Computed values

* PrNi4Cd (space group F-43m): r²SCAN mean net atomic charge of Pr from Bader analysis 1.38 e, mean net atomic charge of Ni from Bader analysis -0.37 e, mean net atomic charge of Cd from Bader analysis 0.11 e